Simulation summary

Task: estimate the r²SCAN and HSE06 result for ZnCuAg2F6 in #14.
Answer: highest polar longitudinal optical phonon frequency 531 cm-1

Q: What does PBEsol+U give for Ru2SrO6 in #162?
A: The highest polar longitudinal optical phonon frequency is 660 cm-1.